First-principles data

| Crystal | Space group | System | Method | Remark | Result |
|---|---|---|---|---|---|
| Zn4Au4Y2CaSr | C2/m | +2.4% biaxial strain in the (001) plane, other dimensions held | HSE | doubtful: the average over energy may be far from the value at the Fermi level itself, and can even change the other way | mean density of states in a window of roughly ±0.4 eV centred on EF 0.535 states/eV per atom |
| PbIr | P63/mmc | - | SCAN+rVV10 | - | mean density of states in a window of roughly ±0.4 eV centred on EF 0.644 states/eV per atom |
| SnPtLa | P-6m2 | - | r²SCAN | - | mean density of states in a window of roughly ±0.4 eV centred on EF 0.510 states/eV per atom; maximum phonon frequency at Γ (simulation cell) 184.4 cm^-1 |
| Pd6Cd3MgSi2 | R3m | - | BEEF-vdW | - | mean density of states in a window of roughly ±0.4 eV centred on EF 0.305 states/eV per atom |